We ran r2SCAN, harmonic, at constant volume on Ti2GaC MAX phase (P63/mmc) (element: Ga) and found that its Cv (r2SCAN, harmonic, T = 298 K) is 79.2 J/(mol K). When HfPbGe2O8 (Cmmm) is calculated with r²SCAN, the minimum optical phonon frequency ω_min at the Γ point (imaginary modes negative) is 68.58 cm^-1, the mean linear expansion coefficient α at 300 K is 4.449 ppm/K, the thermodynamic Grüneisen parameter γth at 300 K is 1.045, the Cp(300 K) is 225.0 J/(mol K) and the entropy at 298.15 K is 216.4 J/(mol K). When TiMoCo4Ag2 (P-4m2) is calculated with PBEsol+DMFT, the Sommerfeld coefficient γ is 8.240 mJ/(mol K²). We ran PBEsol+DMFT on Ti2Fe intermetallic (I4/mmm) (+0.5% biaxial strain in the (110) plane) and found that its Sommerfeld coefficient γ is 11.229 mJ/(mol K²). When the titanium zinc oxide Ti3ZnO (P6_3/mmc) is calculated with PBEsol+DMFT, the Sommerfeld coefficient γ is 14.305 mJ/(mol K²). We ran r²SCAN on inverse Heusler CoFe2Ge and found that its hull distance is 47 meV/atom, its cohesive energy of the solid is 4.58 eV/atom, its total density of states (TDOS) at EF is 0.67 per eV per atom, its band value of the electronic specific heat coefficient is 6.36 mJ/(mol K²) and its density ρ is 8.76 g cm⁻³. When the hafnium vanadium nickel germanide HfVNi2Ge2 (Pmm2) (1 + 1 superlattice) is calculated with PBEsol+DMFT, the Sommerfeld coefficient γ is 16.482 mJ/(mol K²). We ran r²SCAN on sulvanite-type copper vanadium telluride (Cu3VTe4) (P-43m) and found that its mean linear expansion coefficient α at 300 K is 12.46 ppm/K, its thermodynamic Grüneisen parameter γth at 300 K is 0.821, its Cp(300 K) is 191.60 J/(mol K) and its entropy at 298.15 K is 305.60 J/(mol K). When Mn6FeRu intermetallic (Cmmm) is calculated with r²SCAN, the hull distance is 15 meV/atom, the cohesive energy of the solid is 3.85 eV/atom, the total density of states (TDOS) at EF is 0.34 per eV per atom, the band value of the electronic specific heat coefficient is 6.40 mJ/(mol K²) and the density ρ is 7.40 g cm⁻³. When AcO2SeY (P4mm) is calculated with r²SCAN, the constant-volume heat capacity at 50 K is 30.5 J/(mol K), the constant-volume heat capacity at 100 K is 63.0 J/(mol K), the constant-volume heat capacity at 200 K is 96.0 J/(mol K), the constant-volume heat capacity at 298 K is 109.0 J/(mol K), the constant-volume heat capacity at 600 K is 120.5 J/(mol K) and the constant-volume heat capacity at 1000 K is 123.0 J/(mol K). We ran GGA-PBEsol on ordered Hf0.75Zr0.25O2 (P2/m) and found that its minimum optical phonon frequency ω_min at the Γ point (imaginary modes negative) is 79.47 cm^-1, its relative permittivity εr (electronic contribution, averaged over directions) is 4.829, its mean linear expansion coefficient α at 300 K is 2.259 ppm/K, its thermodynamic Grüneisen parameter γth at 300 K is 0.579, its Cp(300 K) is 58.02 J/(mol K) and its entropy at 298.15 K is 61.98 J/(mol K). We ran r²SCAN on B3Ba5CNO9 (C222_1) and found that its constant-volume heat capacity at 50 K is 106 J/(mol K), its constant-volume heat capacity at 100 K is 211 J/(mol K), its constant-volume heat capacity at 200 K is 300 J/(mol K), its constant-volume heat capacity at 298 K is 346 J/(mol K), its constant-volume heat capacity at 600 K is 416 J/(mol K) and its constant-volume heat capacity at 1000 K is 448 J/(mol K). When the strontium indium hydride SrIn2H2 (P-3m1) is calculated with PET-OMAD-S (machine-learned potential), the minimum optical phonon frequency ω_min at the Γ point (imaginary modes negative) is 75.02 cm^-1, the mean linear expansion coefficient α at 300 K is 13.38 ppm/K, the thermodynamic Grüneisen parameter γth at 300 K is 0.840, the Cp(300 K) is 96.70 J/(mol K) and the entropy at 298.15 K is 154.55 J/(mol K). When CuIn2 intermetallic (Fm-3m) is calculated with r²SCAN, the Cp(300 K) is 76.02 J/(mol K) and the entropy at 298.15 K is 126.09 J/(mol K). When V3MoFe2 (Cmmm) is calculated with r²SCAN, the hull distance is 46 meV/atom, the cohesive energy of the solid is 4.90 eV/atom, the total density of states (TDOS) at EF is 0.70 per eV per atom, the band value of the electronic specific heat coefficient is 9.84 mJ/(mol K²) and the density ρ is 7.53 g cm⁻³. When the tungsten molybdenum oxide WMo2O8 (P-3m1) is calculated with r2SCAN+rVV10, the hull distance is 135 meV/atom, the cohesive energy of the solid is 6.00 eV/atom, the total density of states (TDOS) at EF is 0.24 per eV per atom, the band value of the electronic specific heat coefficient is 6.2 mJ/(mol K²), the density ρ is 5.05 g cm⁻³ and the ΔEf with SOC is -2.066 eV/atom. We ran r2SCAN+rVV10, harmonic on the barium bismuth oxide Ba5Bi2O2 (P4/mmm) and found that its r2SCAN ratio of the top to the bottom of the first phonon gap (1 if gapless) is 1.07, its phonon zero-point energy computed with the r2SCAN functional is 20.7 meV/atom and its r2SCAN vibrational entropy at 298 K is 419.4 J/(mol K). We ran r²SCAN on yttrium orthoborate (YBO3) (R-3c) and found that its S_vib(50 K) is 5.5 J/(mol K), its S_vib(100 K) is 21.5 J/(mol K), its S_vib(200 K) is 55.5 J/(mol K), its S_vib(298 K) is 84.5 J/(mol K), its S_vib(600 K) is 151.0 J/(mol K) and its S_vib(1000 K) is 208.5 J/(mol K). When the strontium aluminum oxide Sr2Al2O5 (Cc) is calculated with PET-MAD, harmonic, at constant volume, on a structure that the potential relaxed and DFT didn't, the lattice specific heat Cv at 298 K (harmonic phonons, ML potential) is 167.4 J/(mol K). When HfCoNiPt (Pmmm) is calculated with r²SCAN, the hull distance is 66 meV/atom, the cohesive energy of the solid is 5.97 eV/atom, the total density of states (TDOS) at EF is 0.31 per eV per atom, the band value of the electronic specific heat coefficient is 2.92 mJ/(mol K²), the density ρ is 14.74 g cm⁻³ and the ΔEf with SOC is -0.615 eV/atom. When SrAu2 intermetallic (Imma) is calculated with r²SCAN, the S_vib(50 K) is 35.7 J/(mol K), the S_vib(100 K) is 75.9 J/(mol K), the S_vib(200 K) is 124.2 J/(mol K), the S_vib(298 K) is 153.6 J/(mol K), the S_vib(600 K) is 205.5 J/(mol K) and the S_vib(1000 K) is 243.6 J/(mol K). When Ga2Ir2MnNiTi2 (P-4m2) is calculated with r²SCAN, the hull distance is 44 meV/atom, the cohesive energy of the solid is 5.32 eV/atom, the total density of states (TDOS) at EF is 0.36 per eV per atom, the band value of the electronic specific heat coefficient is 6.88 mJ/(mol K²), the density ρ is 10.93 g cm⁻³ and the ΔEf with SOC is -0.672 eV/atom. We ran r²SCAN on Ba4ZnAl3 intermetallic (Pmm2) and found that its hull distance is 53 meV/atom, its cohesive energy of the solid is 2.75 eV/atom, its total density of states (TDOS) at EF is 0.77 per eV per atom, its band value of the electronic specific heat coefficient is 14.56 mJ/(mol K²) and its density ρ is 3.91 g cm⁻³. We ran r2SCAN+rVV10 on amorphous Hf87Lu13 oxynitride with 31% N (remark: a learned potential made the glass) and found that its vibrational entropy S_vib at 300 K is 2.56 k_B per atom and its ZPVE is 66.1 meV/atom. When ScAgAlSn intermetallic (Pmmm) is calculated with r²SCAN, the hull distance is 59 meV/atom, the cohesive energy of the solid is 3.79 eV/atom, the total density of states (TDOS) at EF is 0.31 per eV per atom, the band value of the electronic specific heat coefficient is 2.88 mJ/(mol K²), the density ρ is 6.39 g cm⁻³ and the ΔEf with SOC is -0.354 eV/atom. We ran PBEsol+DMFT on Ni6CuAu intermetallic (P2/m) (1 + 1 superlattice) and found that its Sommerfeld coefficient γ is 139.92 mJ/(mol K²). When C8H10CoN4O6S2 (P-1) is calculated with r2SCAN+rVV10, the S_vib(50 K) is 31 J/(mol K), the S_vib(100 K) is 99 J/(mol K), the S_vib(200 K) is 236 J/(mol K), the S_vib(298 K) is 353 J/(mol K), the S_vib(600 K) is 654 J/(mol K) and the S_vib(1000 K) is 949 J/(mol K). When TiIr3 intermetallic (R-3m) is calculated with PET-OMAD-S (machine-learned potential), the mean linear expansion coefficient α at 300 K is 7.900 ppm/K, the thermodynamic Grüneisen parameter γth at 300 K is 2.509, the Cp(300 K) is 96.20 J/(mol K) and the entropy at 298.15 K is 132.08 J/(mol K). We ran PBEsol+DMFT on the (11-20) facet of molybdenum ruthenium germanide MoRuGe (P-6m2) (8.4 Å film) and found that its Sommerfeld coefficient γ is 9.069 mJ/(mol K²). When ordered Hf0.75Ti0.25P (P-6m2) is calculated with PBEsol+DMFT, the Sommerfeld coefficient γ is 1.494 mJ/(mol K²). When Au5Zn4 intermetallic (Immm) is calculated with r²SCAN, the hull distance is 40 meV/atom, the cohesive energy of the solid is 2.73 eV/atom, the total density of states (TDOS) at EF is 0.25 per eV per atom, the band value of the electronic specific heat coefficient is 5.22 mJ/(mol K²), the density ρ is 14.39 g cm⁻³ and the ΔEf with SOC is -0.181 eV/atom. When Ni7Pt5 intermetallic (C222) is calculated with r²SCAN, the hull distance is 37 meV/atom, the cohesive energy of the solid is 5.16 eV/atom, the total density of states (TDOS) at EF is 0.73 per eV per atom, the band value of the electronic specific heat coefficient is 20.6 mJ/(mol K²), the density ρ is 14.85 g cm⁻³ and the ΔEf with SOC is -0.076 eV/atom.